We ran r²SCAN+rVV10 on cubic Rb6RaI8 (space group Fm-3m, no. 225) and found that its theoretical least direct gap with spin-orbit coupling is 4.18 eV.